MACE-MPA-0 (machine-learned potential) gives Pb2NbSnO6 (#123) a volume of the conventional unit cell of 140.3 Å³, a number of atoms in the cell of 10 and a volume per atom of 14.03 Å³.

PBE predicts that CaFe2O4 (#9) has a volume of the conventional unit cell (28 atoms) of 429.5 Å³ and a volume per atom of 15.34 Å³.

LDA gives Pt3Se4Te2 (P3m1) a volume of the conventional unit cell of 190.4 Å³ and a number of atoms in the cell of 9.

PBEsol predicts that LiZnN (#216) has a volume of the conventional unit cell (12 atoms) of 114.1 Å³.

MACE-MPA-0 (machine-learned potential) predicts that Ta3W2Ni (#65) has a volume of the conventional unit cell (Z = 2) of 196.0 Å³.

r²SCAN+rVV10 predicts that LaTiSbO (P4/nmm) has a volume of the conventional unit cell of 173.3 Å³ and a number of formula units Z of 2.

PBEsol predicts that Cd8SeTe7 (#25) has a volume of the conventional unit cell of 533.8 Å³ and a number of atoms in the cell of 16.

r²SCAN gives LiTaFeSn (F-43m) a volume of the conventional unit cell (16 atoms) of 227.9 Å³ and a volume per atom of 14.24 Å³.